Computed values

I (space group I41/amd) was studied in PBE, where its volume of the unit cell (8 atoms) equals 354.9 Å³.